PBEsol gives Ba₂OPo [P4/nmm, No. 129] a θ_D from elastic constants of 167.7 K.